First-principles data

1. CaCoMg14 (space group P-6m2): r²SCAN energy of formation 0.1 eV per atom
2. CuZn3Te4 (space group P-43m), -2% biaxial strain in the (110) plane: r²SCAN (remark: without LO-TO splitting) top optical phonon 189 cm⁻¹
3. Rb4MgF6 (space group R-3c): r²SCAN bulk over shear modulus 1.82, longitudinal sound speed 3.75 km/s, transverse sound speed 2.11 km/s, mean sound speed 2.35 km/s, Debye temperature 263 K, minimum lattice thermal conductivity 0.63 W/(m K)
4. ordered In0.25Ga0.25Al0.5Sb (space group Amm2): r²SCAN mean electron mass 0.07 electron masses
5. GaLiS4Zn2 (space group I-42m): PBEsol (remark: without LO-TO splitting) top optical phonon 403 cm⁻¹
6. ClMoO4Sc (space group P4/nmm): r²SCAN distance to the next valence band 0.00 eV
7. ClH3Pu2 (space group P-3m1): r²SCAN absorption of a small sphere in water (400 to 700 nm) 19 μm²/μm³, absorption of a small sphere in water (700 to 1350 nm) 6.1 μm²/μm³
8. Al2B5 (space group Cmmm): r²SCAN volume 9 Å³ per atom
9. baddeleyite-type HfO2, hafnium-site titanium neighboring hafnium-site calcium: HSE06 transition level above valence band (-2/-3) 4.39 eV, transition level below conduction band (-2/-3) 1.29 eV
10. BaCu2Ga5 (space group Immm): r²SCAN field gradient Vzz (Ba) 3.57 ×10²¹ V/m², field gradient's asymmetry (Ba) 0.02, quadrupole coupling size (Ba) 20.4 MHz, highest NQR line (Ba) 10.2 MHz, field gradient Vzz (Cu) 0.60 ×10²¹ V/m², field gradient's asymmetry (Cu) 0.57
11. Cu17Sn2(02-21) surface (space group R-3m): r²SCAN surface energy 1.3 J/m²
12. Pm-3m ScF3(110) on R-3m KPrO2(0001): r2SCAN+rVV10 work of separation 0.19 J/m², shortest distance across 2.67 Å, interface dipole 3.03 eV
13. BrClHRb (space group Cm): r2SCAN+rVV10 energy above hull 48 meV/atom, cohesive energy 2.78 eV/atom, density 2.61 g/cm³
14. Na2MgSiO4 (space group Pc): r²SCAN mean Bader charge (Na) 0.87 e, mean Bader charge (Mg) 1.74 e, mean Bader charge (Si) 3.30 e, mean Bader charge (O) -1.70 e
15. LaNiAs2 (space group P4/nmm): r²SCAN permittivity at 633 nm (ε1) -2.6, permittivity at 633 nm (ε2) 12
16. DyLi4S8Y3 (space group R-3m): HSE06 (remark: 4f levels left out) calculated band gap 2.9 eV
17. CoCr2Mn (space group Pmmm): r²SCAN calculated band gap 0.0 eV
18. CrIr2Sn (space group Fm-3m): PBEsol+SOC net moment 1.0 μB per atom
19. GeCO4 (space group I-4): MACE-MPA-0 (machine-learned potential) lowest optical phonon at the zone centre (negative if imaginary) 174.3 cm⁻¹
20. Ag3Ba4Li (space group Pmm2): r²SCAN product of λ and the phonons' mean square energy in r2SCAN, with any correction for spin-orbit coupling 39 meV², logarithmic mean energy of the phonons that couple in r2SCAN, with any correction for spin-orbit coupling 6.8 meV
21. C13H20O2 (space group Cc): r2SCAN+rVV10 shifted to the HSE06 gap onset of direct absorption at 1 per μm 5.76 eV, calculated onset above band gap 0.00 eV, onset of direct absorption at 10 per μm 5.77 eV, direct absorption at 589 nm 0.00 per μm, efficiency of an ideal solar cell 0.5 μm thick by direct absorption 0.0 %
22. Co3FePd (space group P1), P1 order: EAM (force field) transverse speed of sound in a polycrystal 2.282 km/s, elastic Debye temperature 333.6 K
23. BPt2(0001) surface (space group P63/mmc), Pt termination above B: r²SCAN tensile surface stress averaged over directions 4.2 N/m
24. CsHgSiTe3 (space group C2/m): r2SCAN+rVV10 energy of formation -0.5 eV per atom
25. HfSnS4 (space group C2/c), sheet, 1 layer: rVV10 cleavage energy 0.3 J/m²
26. Ni2ZnIn2 (space group Immm): r²SCAN reflectance (450 nm) 47 %, reflectance (550 nm) 51 %, reflectance (633 nm) 53 %, reflectance (650 nm) 53 %
27. WNi2Ir (space group Pmmn): r²SCAN states at the Fermi level 0.75 per eV per atom
28. Fm-3m NaCl(110) on P63/mmc MoTe2(0001): r2SCAN+rVV10 work of separation 0.24 J/m², shortest distance across 3.39 Å, interface dipole 0.20 eV
29. Ca2Pt4Sb3Zn (space group P-4m2): r²SCAN absorption of a small sphere in water (400 to 700 nm) 23 μm²/μm³, absorption of a small sphere in water (700 to 1350 nm) 7.9 μm²/μm³
30. NaSmSe2 (space group R-3m), interstitial Na: DD-RSH-CAM (remark: 4f levels left out) transition level above valence band (+1/0) 2.97 eV, transition level below conduction band (+1/0) 0.04 eV
31. Zr2Rh2Ge (space group C2/c): r²SCAN colour CIELAB (L*) 78, colour CIELAB (a*) 3, colour CIELAB (b*) 3, colour CIELAB (C*) 4
32. As2F2O6Ti (space group P-3m1), on the lattice of HfAs2O6F2: HSE06+D3 lowest optical phonon at the zone centre (negative if imaginary) 52.69 cm⁻¹